Formula  Symmetry  System  Functional  Mobility of electrons at 300 K by AMSET [cm²/(V s)]  Mobility of electrons at 300 K by AMSET along the second-best axis [cm²/(V s)]  Share of polar phonons in the pure crystal's scattering of electrons at 300 K [%]  Rate at which polar phonons scatter electrons in the pure crystal at 300 K [per ps]  Mobility with 10¹⁸ electrons per cm³ at 300 K by AMSET [cm²/(V s)]  Conductivity with 10¹⁸ electrons per cm³ at 300 K by AMSET [S/cm]
BaIn2As2  P2/m, no. 10  temperature: 300, bands: hse06, carriers: electrons, doping: 18  AMSET without the carriers' screening of phonons (r²SCAN's bands fitted to HSE06's, with spin-orbit coupling)  519  649  98  26.8  421  67